[anisotropic Eliashberg theory in r2SCAN] half-Heusler CuCdSb: anisotropic Migdal–Eliashberg critical temperature Tc calculated with r²SCAN = 0.0 K
[PBE+D3(BJ)] ordered MoSe1.25Te0.75 (#156): theoretical density = 7.542 g cm⁻³, average nearest-neighbor distance = 2.594 Å, unit cell dimension a = 3.357 Å, c = 26.20 Å, average distance from the Mo site to its 6 nearest neighbors = 2.601 Å
[AM05] Zr4Nb2CN5 (#10), near configuration (remark: doubtful: it includes the strain energy of another functional's geometry): pair binding energy (negative = bound) = 0.110 eV
[PBE] niobium ruthenium germanide NbRuGe2 (#119) (remark: doubtful: it includes the strain energy of another functional's geometry): formation energy = -0.1 eV atom⁻¹